Task: estimate the PBEsol result for Ag1 Cu4 In1 in Cmmm, No. 65.
Answer: unit-cell volume (Z = 2) 164.9 Å³

Q: What does r2SCAN give for B2 Cu1 O16 S4 in P-1, No. 2?
A: The unit cell volume (Z = 1) is 274.6 Å³.

Q: What does r2SCAN give for As1 Dy1 O1 in Imm2, No. 44?
A: The volume of the unit cell (Z = 4) is 219.8 Å³.

Task: estimate the r²SCAN+rVV10 result for Al2 Nb1 Te6 V1 in P-1, No. 2.
Answer: cell volume (Z = 8) 2302 Å³ and volume per atom 28.78 Å³

Task: estimate the SevenNet-0 (machine-learned potential) result for O7 Rh1 Sr3 Zr1 in I4mm, No. 107.
Answer: cell volume (24 atoms) 350.7 Å³

Q: What does PBEsol give for Ag1 Ge2 Te3 in C2/c, No. 15?
A: The cell volume V is 591.4 Å³ and the number of atoms in the cell is 24.

Task: estimate the PBEsol result for As2 Ga3 Sb1 in P63mc, No. 186.
Answer: cell volume (12 atoms) 295.1 Å³ and volume per atom 24.59 Å³

Task: estimate the r²SCAN+D4 result for Bi1 Br4 Ga1 in C2/m, No. 12.
Answer: unit-cell volume (24 atoms) 800.6 Å³

Q: What does LDA give for zinc selenide (ZnSe) in P4/nmm, No. 129?
A: The volume of the unit cell is 82.09 Å³ and the number of formula units Z is 2.

Task: estimate the PBEsol result for Co4 Fe8 Ge3 Si1 in P-43m, No. 215.
Answer: cell volume 176.3 Å³ and number of formula units Z 1

Q: What does r²SCAN+rVV10 give for TlSbTeSe in P21/m?
A: The unit cell volume is 243.0 Å³ and the number of atoms in the cell is 8.

Task: estimate the HSE06 result for As2 Ca2 O10 U1 in C2/m, No. 12.
Answer: unit cell volume 423.0 Å³, number of formula units Z 2 and volume per atom 14.10 Å³

Q: What does PBEsol give for Ca4Zn2Cd2As3P in Pm?
A: The unit cell volume is 279.3 Å³, the number of formula units Z is 1 and the volume per atom is 23.27 Å³.

Task: estimate the r2SCAN result for Cs5 F2 H3 in C2/m, No. 12.
Answer: cell volume V 596.2 Å³ and number of atoms in the cell 20

Task: estimate the r²SCAN+rVV10 result for ZrPt3Se5Te3 in P3m1.
Answer: volume of the conventional unit cell (Z = 1) 283.3 Å³

Task: estimate the HSE06 result for As1 Au2 Ga2 P2 Sb1 in P2, No. 3.
Answer: unit-cell volume 183.1 Å³, number of formula units Z 1 and volume per atom 22.89 Å³

Task: estimate the r²SCAN+rVV10 result for In2 Pb4 Sn1 in I4/mmm, No. 139.
Answer: unit cell volume 400.3 Å³, number of formula units Z 2 and volume per atom 28.59 Å³

Task: estimate the r2SCAN result for Ga1 Hf2 O1 in P63/mmc, No. 194.
Answer: unit-cell volume 121.6 Å³ and number of formula units Z 2

Q: What does r2SCAN give for Cu6 Hf1 Zn5 in Cmmm, No. 65?
A: The volume of the conventional unit cell is 316.8 Å³ and the number of atoms in the cell is 24.

Task: estimate the r²SCAN+SOC result for Pt2 Ta1 V1 in P4/mmm, No. 123.
Answer: cell volume V 60.13 Å³, number of formula units Z 1 and volume per atom 15.03 Å³

Q: What does r²SCAN+U give for Cu2 O9 Ra4 Sc2 in Fmmm, No. 69?
A: The cell volume V (68 atoms) is 1138 Å³.

Task: estimate the PBEsol+SOC result for N4 Sc1 Ti3 in Pm-3m, No. 221.
Answer: unit cell volume (8 atoms) 77.82 Å³

Q: What does PBE give for zirconium nitride iodide (ZrNI) in P-1, No. 2?
A: The volume of the conventional unit cell (Z = 4) is 333.8 Å³.

Task: estimate the N12 result for Hf1 O6 Sr1 Te1 in P312, No. 149.
Answer: conventional cell volume 130.8 Å³ and number of atoms in the cell 9